Simulation summary

According to MS2, LaHg$_{2}$ (P6/mmm) has a conventional cell volume of 76.94 Å³ and a number of formula units Z of 1.
At the r2SCANh level, GaTaO$_{4}$ (gallium orthotantalate) (C2/m) shows a conventional cell volume (24 atoms) of 295.9 Å³.
At the HSE06 level, Y$_{3}$ScO$_{6}$ (R$\bar{3}$) shows a conventional cell volume (hexagonal axes, 60 atoms) of 841.5 Å³ and a volume per atom of 14.03 Å³.
According to r2SCAN, Sc6Al2N (Fm-3m) has a conventional cell volume of 697.0 Å³ and a number of atoms in the cell of 36.
At the PBEsol level, ZrTiB$_{4}$ (P6/mmm) shows a conventional cell volume (6 atoms) of 55.30 Å³.
At the r2SCAN+rVV10 level, GaV$_{2}$Te$_{4}$ (C2/m) shows a conventional cell volume of 359.2 Å³, a number of formula units Z of 2 and a volume per atom of 25.66 Å³.
According to HISS, Ti$_{2}$Nb$_{2}$Ru (R$\bar{3}$m) has a conventional cell volume (hexagonal axes) of 244.4 Å³ and a number of atoms in the cell of 15.
At the r2SCAN level, Ca3Ge2P4 (P21/c) shows a conventional cell volume (36 atoms) of 816.1 Å³.
According to PBE, PtCo2Ge6 (Immm) has a conventional cell volume (18 atoms) of 295.5 Å³.
According to r2SCAN, α-LiNH2 (I-4) has a conventional cell volume of 250.6 Å³ and a number of atoms in the cell of 32.
According to r2SCAN+rVV10, PdGeO3 (C2/m) has a conventional cell volume (Z = 4) of 240.8 Å³ and a volume per atom of 12.04 Å³.
According to LDA, ZnGeN$_{2}$ (zinc germanium dinitride) (R3m) has a conventional cell volume (hexagonal axes) of 133.9 Å³, a number of formula units Z of 3 and a volume per atom of 11.16 Å³.
According to PET-OMAD-S (machine-learned potential), BeHgGeSe$_{4}$ (I$\bar{4}$) has a conventional cell volume of 328.1 Å³ and a number of atoms in the cell of 14.
According to PBEsol+D3(BJ), GaBAs$_{2}$ (Pmn2$_{1}$) has a conventional cell volume (Z = 2) of 137.8 Å³ and a volume per atom of 17.22 Å³.
At the r2SCAN level, PtPd$_{6}$Au (Fm$\bar{3}$m) shows a conventional cell volume of 487.8 Å³ and a number of atoms in the cell of 32.
At the r2SCAN level, CsTi$_{2}$Te$_{3}$ (P4/mmm) shows a conventional cell volume (6 atoms) of 211.6 Å³.